DFT results

DFT-PBEsol gives tetragonal FeCoSi4 (I422) a bulk modulus of 198 GPa.
DFT-r2SCAN gives tetragonal Co4NiPt5 (P4/mmm) (remark: metallic, and in good metals electrons carry most of the heat) a bulk over shear modulus of 2.33, a longitudinal sound speed of 4.75 km/s, a transverse sound speed of 2.48 km/s, a mean sound speed of 2.77 km/s, a Debye temperature of 349 K and a minimum lattice thermal conductivity of 0.96 W/(m K).
r2SCAN+rVV10 gives monoclinic Cs3Te2S (C2/m) a density of 4.04 g/cm³, an energy above competing phases of 75 meV/atom and a cohesive energy of 2.79 eV/atom.
r2SCAN+U predicts that beta-Cu5O2(SeO3)2Cl2 has an energy above hull of 0.0 meV/atom and a density of 4.82 g/cm³.
DFT-r2SCAN gives tetragonal Ni6SiAs (P4/mmm) a permittivity at 633 nm (ε1) of -14 and a permittivity at 633 nm (ε2) of 29.
PET-OMAD-S (machine-learned potential) predicts that tetragonal Ta3Pd2 (I4/mmm) has a bulk modulus of 199 GPa.
DFT-r2SCAN gives orthorhombic CaIr2Zn3 (Cmcm) a plasma frequency of 3.96 eV, a rms Fermi velocity of 5.06 ×10⁵ m/s, a resistivity times mean free path of 17.1 ×10⁻¹⁶ Ω m², a lowest plasma frequency of 2.83 eV, a highest plasma frequency of 5.04 eV and a resistivity times mean free path along best axis of 11.8 ×10⁻¹⁶ Ω m².
DFT-r2SCAN gives orthorhombic Al4CO4 (Cmc21) a mean on site force constant (Al) of 376 N/m, a mean on site force constant (C) of 375 N/m and a mean on site force constant (O) of 298 N/m.
r2SCAN+rVV10 gives amorphous 74.7SiO2-20BaO-5.3P2O5 (mol%) (remark: a learned potential made the glass) an electronic dielectric constant of 2.44 and a static dielectric constant of 6.88.
DFT-r2SCAN gives the (101) face of tetragonal CaSi3 (I4/mmm) (terminated by a half-occupied layer of Si, with Ca beneath) an outer atoms move out from slab middle (Si) of -0.08 Å.
DFT-r2SCAN gives Cu substituting for Al in TaCo2Al (Fm-3m) (1 in 8) a density of states within about 0.4 eV of the Fermi level of 0.314 states/eV per atom, a spin polarisation near the Fermi level of 73.21 %, a net spin moment of the cell of 14 μB and a largest spin moment on one atom of 1.098 μB.
DFT-HSE06 gives a neutral H interstitial in Ti2WGe2 (P4/mbm) (30-atom cell, from the pure elements) (remark: doubtful: it includes the strain energy of another functional's geometry) a defect formation energy of -0.33 eV.
DFT-r2SCAN predicts that orthorhombic Ag6AuZn (Amm2) has a plasma frequency of 7.86 eV, a rms Fermi velocity of 12.3 ×10⁵ m/s, a resistivity times mean free path of 10.2 ×10⁻¹⁶ Ω m², a lowest plasma frequency of 7.58 eV, a highest plasma frequency of 8.36 eV and a resistivity times mean free path along best axis of 9.35 ×10⁻¹⁶ Ω m².
SevenNet-0 (machine-learned potential) predicts that tetragonal Sr4Mg3Al (P4/mmm) has a lowest optical phonon at the zone centre (negative if imaginary) of 43.99 cm⁻¹.
rev-vdW-DF2 predicts that La4ON2 (R-3m) has an energy of formation of -1.74 eV per atom.
DFT-r2SCAN predicts that Zr2CO (R-3m) has a states at the Fermi level of 0.26 per eV per atom.